| compound | space group | functional | remark | magnetic moment [μB/formula unit] |
|---|---|---|---|---|
| LaTa6Ru3 | P4/mmm | r²SCAN | the magnetic order is undecided | 0.74 |
| GdCuZn | Pnma | GGA-PBE | - | 0.00 |
| CsOCN | Ima2 | r²SCAN | - | 0.00 |
| TiSnO4 | P2/c | GGA-PBEsol | - | 0.00 |
| Ca2Zn3Pb6 | Cmcm | r²SCAN | - | 0.00 |
| Ga2AlAs3 | P3m1 | HSEsol | - | 0.00 |
| Pb2IClF2 | P4mm | r2SCAN+rVV10 | - | 0.00 |
| SrSn2NiF8 | P2/m | PBEsol+SOC | another spin order may be lower | 2.00 |
| Sr10O4(AsO3)3(AsO4) | P1 | HSE06 | - | 0.00 |
| Sc4CoPd3Bi4 | P-43m | r2SCAN+rVV10 | the magnetic order is undecided | 0.49 |
| OsBe2Si | F-43m | HSE06 | - | 0.00 |
| RhPtBi3Te | P2_1 | r²SCAN | - | 0.00 |
| Rb2CoF6 | Fm-3m | GGA-PBEsol | - | 1.00 |
| Mn2CoNiP2 | P21/m | revPBE | another spin order may be lower | 5.21 |
| La2NiGa3 | P6/mmm | r²SCAN | - | 0.00 |
| Li15CrO8 | Cm | r²SCAN | - | 0.00 |
| Na2Ni(C3H2O3N3)4·6H2O | P-1 | r2SCAN+rVV10 | the magnetic order is undecided | 2.00 |
| LiFeS2 | P-3m1 | rev-vdW-DF2 | another spin order may be lower | 1.01 |
| Sr4Fe3O10 | I4/mmm | r²SCAN | the magnetic order is undecided | 11.72 |
| TiPt6Ge6 | P6/mmm | r2SCAN+rVV10 | another spin order may be lower | 1.21 |
| Ti4NbO5 | C2/m | r²SCAN | - | 0.00 |
| GdAgS2 | R-3m | r²SCAN | other calculations of this phase find no net moment | 7.0 |
| Cs2TaO3F | Cmmm | r2SCAN+rVV10 | - | 0.00 |
| Ni3In2Se2 | R-3m | r²SCAN | - | 0.00 |
| NiHf2N2 | P-3m1 | r²SCAN | the magnetic order is undecided | 0.00 |
| SnV3S5Te3 | P3m1 | r2SCAN+D3(BJ) | another spin order may be lower | 3.09 |
| D03 Fe3Ga | - | HSE06 | - | 8.93 |
| NaPtB | P6_3/mmc | r²SCAN | - | 0.00 |
| Y3ScIn2 | Cmmm | r²SCAN | - | 0.00 |
| AgBi4ReO10 | P-1 | HSE06 | - | 0.00 |
| Ca2YH7 | Imm2 | r2SCANh | - | 0.00 |
| RbNaNiO2 | C2/m | r²SCAN | - | 0.00 |